Simulation summary

1. CuCr2O7·2H2O (P21/c): r2SCAN+rVV10 magnetization 0.069 T
2. ZrPd<sub>5</sub> (C2/m, No. 12): r²SCAN incompressibility 181 GPa
3. Ca<sub>2</sub>Ru<sub>2</sub>Si<sub>2</sub>B (C2/m, No. 12): r²SCAN size of the B NMR quadrupolar coupling C<sub>Q</sub> 1.81 MHz, position of the highest-frequency peak in the boron NQR spectrum 0.922 MHz
4. Cu<sub>3</sub>FeS<sub>4</sub> (P-43m, No. 215), 300 K: r²SCAN (remark: metallic, and in good metals electrons carry most of the heat; the lattice part leaves out scattering by electrons, so may be too high) lattice thermal conductivity 9.7 W m-1 K-1, κ<sub>lat</sub> without phonon-isotope scattering 9.9 W m-1 K-1, κ<sub>lat</sub> (grain size 100 nm) 4.4 W m-1 K-1, lattice thermal diffusivity 4.9 mm²/s, C<sub>V</sub> per unit volume 1.99 MJ/(m³ K), heat-capacity-weighted phonon–phonon linewidth in per cent of frequency 1.6
5. B8 AlP, Au at the Al position (Au<sub>Al</sub>), substituted fraction x = 1/18: mBEEF DOS within ~0.4 eV of E<sub>F</sub> 0.180 states/eV per atom
6. BaAgF<sub>5</sub> (C2/c, No. 15): r2SCAN with spin–orbit coupling hole-band spin splitting 0.00 meV, valence-band spin-splitting coefficient α 0.00 eV Å, spin splitting of the conduction band 0.00 meV, linear spin-splitting coefficient of the conduction band 0.00 eV Å
7. Ba2AgN (R3m): r2SCAN+rVV10 average electron effective mass 0.31 m₀
8. Ti<sub>5</sub>Sn<sub>2</sub>N<sub>3</sub> (R-3m, No. 166): r²SCAN mean Bader atomic volume of titanium 9.6 Å3, mean Bader atomic volume of tin 24.8 Å3, mean Bader atomic volume of nitrogen 11.9 Å3